DFT results

HSEsol predicts that Cu3Se2TaTe2 (Cmm2, #35) has a unit cell volume (16 atoms) of 387.4 Å³.

optB88-vdW predicts that delta-HfN has a unit cell volume (Z = 4) of 94.15 Å³.

SevenNet-l3i5 (machine-learned potential) predicts that C5Nb3Ta2 (C2/m, #12) has a unit cell volume (20 atoms) of 227.2 Å³.

OFR2 gives LaPPt3 (P4mm, #99) a cell volume V (5 atoms) of 90.28 Å³ and a volume per atom of 18.06 Å³.